Simulation summary

Calculations on YAl3P3N (Cm) with SCAN (remark: doubtful: it includes the strain energy of another functional's geometry) yield an alloy formation enthalpy from the Cm parent compounds YAl3N4 and YAl3P4 of -86.01 meV atom⁻¹.